formula	space group	case	functional	result
Mg₅Y₂Ca	Cmmm, #65	-	DFT-r2SCAN	density 2.59 g/cm³; energy above competing phases 53 meV/atom; cohesive energy 2.43 eV/atom; states at Fermi level 0.75 per eV per atom
Bi₂RhLa	P4/nmm, #129	-	r²SCAN+rVV10	nearest neighbours (Rh–Bi) 2.75 Å; nearest neighbours (Bi–Bi) 3.25 Å; nearest neighbours (La–Rh) 3.30 Å
Ba₂MnAs₂O₈	P2₁/c, #14	-	r²SCAN+U	calculated band gap 3.07 eV
Y₃PS₆	Cmc2₁, #36	-	r²SCAN shifted to the HSE06 gap	calculated onset above band gap 0.21 eV; onset of direct absorption at 10 per μm 3.11 eV; direct absorption at 589 nm 0.00 per μm; efficiency of an ideal solar cell 0.5 μm thick by direct absorption 8.9 %
YSr₂NaF₈	I4̄m2, #119	-	DFT-r2SCAN	hole mass (in the ab plane) 2.8 m_e; hole mass (along c) 14 m_e
GaScS₃	Pnma, #62	-	r²SCAN shifted to the HSE06 gap	refractive index at 589 nm (along a) 2.46; refractive index at 589 nm (along b) 2.55; refractive index at 589 nm (along c) 2.44
Y2Ru3Ga	P63/mmc	-	DFT-r2SCAN	states at the Fermi level per eV per atom of its element (Y 4d) 0.43; states at the Fermi level per eV per atom of its element (Ru 4d) 0.61; states at the Fermi level per eV per atom of its element (Ga 4s) 0.030; states at the Fermi level per eV per atom of its element (Ga 4p) 0.33
Cu₂PbBaF₈	I422, #97	-	r²SCAN+U	volume 15.5 Å³ per atom
CuSc₄Mg₃	P4/mmm, #123	-	DFT-r2SCAN	density of states within about 0.4 eV of the Fermi level 0.928 states/eV per atom
Mo₄Ti₃C₇	R3̄m, #166	(011̄2) surface	DFT-r2SCAN	work function 3.87 eV
Fe2V3Sb(PO4)6	P1	-	DFT-HSE06	calculated band gap 3.04 eV
PtYLa	P4/nmm, #129	-	DFT-r2SCAN	permittivity at 633 nm (ε1) -3.6; permittivity at 633 nm (ε2) 18